First-principles data

* CsPd₃B (space group P6/mmm): DFT (r2SCAN) unit cell volume (10 atoms) 217.5 Å³
* YIrGe (space group Pnma): DFT (r2SCAN) unit cell volume (12 atoms) 224.0 Å³, volume per atom 18.67 Å³
* La₂Br₄ICl (space group Amm2): DFT-PBEsol volume of the conventional unit cell 516.0 Å³, number of formula units Z 2
* Na2CaCl4 (space group Cmmm): DFT (r2SCAN) unit cell volume 364.3 Å³, number of formula units Z 2, volume per atom 26.02 Å³